{"compound": "TiVZn4", "space_group": "P4/mmm", "method": "r2SCAN meta-GGA", "D(E_F) [per eV per atom]": 0.31}
{"compound": "V3Ga2Al", "space_group": "Cmmm, No. 65", "method": "r2SCAN meta-GGA", "D(E_F) [per eV per atom]": 0.51}
{"compound": "Y3IrAl3SnSi", "space_group": "P-6, No. 174", "method": "r2SCAN meta-GGA", "D(E_F) [per eV per atom]": 0.24}
{"compound": "LaPdIn5", "space_group": "P4/mmm", "method": "r2SCAN meta-GGA", "D(E_F) [per eV per atom]": 0.41}
{"compound": "CeHBr", "space_group": "R-3m, No. 166", "method": "r2SCAN+rVV10", "D(E_F) [per eV per atom]": 0.30}
{"compound": "Y14ScMg", "space_group": "Amm2, No. 38", "method": "r2SCAN meta-GGA", "D(E_F) [per eV per atom]": 0.84}
{"compound": "In2Ga2Ge", "space_group": "P4/mbm, No. 127", "method": "r2SCAN meta-GGA", "D(E_F) [per eV per atom]": 0.37}
{"compound": "Ca2Pd3Si2", "space_group": "C2/m, No. 12", "method": "r2SCAN meta-GGA", "D(E_F) [per eV per atom]": 0.26}
{"compound": "MgIr2Si", "space_group": "Cmcm, No. 63", "method": "r2SCAN meta-GGA", "D(E_F) [per eV per atom]": 0.62}
{"compound": "Ca2Ir2Zn3Al", "space_group": "Cm, No. 8", "method": "r2SCAN meta-GGA", "D(E_F) [per eV per atom]": 0.44}
{"compound": "Zr6CrBi2", "space_group": "P-62m, No. 189", "method": "r2SCAN meta-GGA", "D(E_F) [per eV per atom]": 0.67}
{"compound": "Sr2Ni3RhGe4", "space_group": "P-4m2, No. 115", "method": "r2SCAN meta-GGA", "D(E_F) [per eV per atom]": 0.49}
{"compound": "MgAl2", "space_group": "Fd-3m, No. 227", "method": "r2SCAN meta-GGA", "D(E_F) [per eV per atom]": 0.33}
{"compound": "La3ScSb4", "space_group": "P2/c, No. 13", "method": "r2SCAN+rVV10", "D(E_F) [per eV per atom]": 0.092}
{"compound": "BaAg3Zn2", "space_group": "Cmcm, No. 63", "method": "r2SCAN meta-GGA", "D(E_F) [per eV per atom]": 0.42}
{"compound": "SrLa2Rh4As4", "space_group": "Pmmm, No. 47", "method": "r2SCAN meta-GGA", "D(E_F) [per eV per atom]": 0.45}